Formula; Theory; Remark; Allen-Feldman thermal conductivity at 300 K [W/(m K)]; Thermal diffusivity at 300 K [mm²/s]
amorphous 43La2O3–37Ga2O3–20Nb2O5 (mol%); r2SCAN+rVV10; "a learned potential made the glass; this method failed its lab check; its conductivities tend to be low"; 0.709; 0.317